MgPd3Au4 (C222) was studied in r2SCAN, where its permittivity at 633 nm (ε1) equals -7.4 and its permittivity at 633 nm (ε2) equals 16.
SrHfPt2 (P4/mmm) was studied in r2SCAN, where its permittivity at 633 nm (ε1) equals -1.3 and its permittivity at 633 nm (ε2) equals 11.
Sc4RhAg (F-43m) was studied in r2SCAN, where its permittivity at 633 nm (ε1) equals 1.1 and its permittivity at 633 nm (ε2) equals 26.
Within r2SCAN, Pd8GaSb2 (Immm) is found to have a permittivity at 633 nm (ε1) of -6.8 and a permittivity at 633 nm (ε2) of 19.
Sc6BiAs3P2 (C2/m) was studied in r2SCAN, where its permittivity at 633 nm (ε1) equals 8.9 and its permittivity at 633 nm (ε2) equals 14.
Within r2SCAN, Sr2NiZn3 (Pmm2) is found to have a permittivity at 633 nm (ε1) of -11 and a permittivity at 633 nm (ε2) of 11.
Sr2Pd4InGa3 (P-4m2) was studied in r2SCAN, where its permittivity at 633 nm (ε1) equals -13 and its permittivity at 633 nm (ε2) equals 9.5.
Within r2SCAN, Ag5In2Sn2 (P-1) is found to have a permittivity at 633 nm (ε1) of -25 and a permittivity at 633 nm (ε2) of 26.
Within r2SCAN, La6Mg23S (Fm-3m) is found to have a permittivity at 633 nm (ε1) of -16 and a permittivity at 633 nm (ε2) of 19.
CaIr2Al10 (Cmcm) was studied in r2SCAN, where its permittivity at 633 nm (ε1) equals 8.4 and its permittivity at 633 nm (ε2) equals 36.
Within r2SCAN, La2Pd6AlB (R-3m) is found to have a permittivity at 633 nm (ε1) of 2.8 and a permittivity at 633 nm (ε2) of 15.
Within r2SCAN, Pd6CuZn5 (Cmmm) is found to have a permittivity at 633 nm (ε1) of -6.0 and a permittivity at 633 nm (ε2) of 14.
Within r2SCAN, Sr2MgPd3Sb4 (P-4m2) is found to have a permittivity at 633 nm (ε1) of 0.25 and a permittivity at 633 nm (ε2) of 4.6.
SrMgPt (Pnma) was studied in r2SCAN, where its permittivity at 633 nm (ε1) equals -7.4 and its permittivity at 633 nm (ε2) equals 16.
Mg3CuSn (Pmma) was studied in r2SCAN, where its permittivity at 633 nm (ε1) equals -25 and its permittivity at 633 nm (ε2) equals 25.
Within r2SCAN, Ca3Pt9B2As (P-3m1) is found to have a permittivity at 633 nm (ε1) of -3.3 and a permittivity at 633 nm (ε2) of 23.
Within r2SCAN, Cu2AgZn2Ga2 (C2/m) is found to have a permittivity at 633 nm (ε1) of -18 and a permittivity at 633 nm (ε2) of 17.
Within r2SCAN, AcReH9 (P63/mmc) is found to have a permittivity at 633 nm (ε1) of 5.4 and a permittivity at 633 nm (ε2) of 3.3.
Within r2SCAN, Ca2Pt3InGe4 (P-4m2) is found to have a permittivity at 633 nm (ε1) of -3.0 and a permittivity at 633 nm (ε2) of 11.
Within r2SCAN, MgAg6Ga8 (R-3) is found to have a permittivity at 633 nm (ε1) of -20 and a permittivity at 633 nm (ε2) of 27.
Zr2TaTe6 (C2/m) was studied in r2SCAN+rVV10, where its permittivity at 633 nm (ε1) equals 1.6 and its permittivity at 633 nm (ε2) equals 6.4.
Within r2SCAN, Sc2ZnGa5 (Pbam) is found to have a permittivity at 633 nm (ε1) of -4.4 and a permittivity at 633 nm (ε2) of 46.
Within r2SCAN, MnPd2Cu (I4/mmm) is found to have a permittivity at 633 nm (ε1) of -0.61 and a permittivity at 633 nm (ε2) of 33.
Sc3MnRh4 (P4/mmm) was studied in r2SCAN, where its permittivity at 633 nm (ε1) equals -5.2 and its permittivity at 633 nm (ε2) equals 13.
Co2RuZnN (P4/mmm) was studied in r2SCAN, where its permittivity at 633 nm (ε1) equals -3.6 and its permittivity at 633 nm (ε2) equals 22.
Within r2SCAN, Ru3Al2B2 (Cmmm) is found to have a permittivity at 633 nm (ε1) of 4.3 and a permittivity at 633 nm (ε2) of 17.
Within r2SCAN, EuNi2As2 (I4/mmm) is found to have a permittivity at 633 nm (ε1) of -3.4 and a permittivity at 633 nm (ε2) of 13.
Within r2SCAN, Au7Bi2 (R-3m) is found to have a permittivity at 633 nm (ε1) of -8.3 and a permittivity at 633 nm (ε2) of 23.
GdAg6O8Cl (Fm-3m) was studied in r2SCAN, where its permittivity at 633 nm (ε1) equals 4.0 and its permittivity at 633 nm (ε2) equals 2.7.
Within r2SCAN, LaCo3Si2 (Imma) is found to have a permittivity at 633 nm (ε1) of 1.0 and a permittivity at 633 nm (ε2) of 20.
Within r2SCAN, HfAuGa2 (P4/mmm) is found to have a permittivity at 633 nm (ε1) of 2.9 and a permittivity at 633 nm (ε2) of 23.
Within r2SCAN, CaYZn10 (Pmmm) is found to have a permittivity at 633 nm (ε1) of 0.70 and a permittivity at 633 nm (ε2) of 25.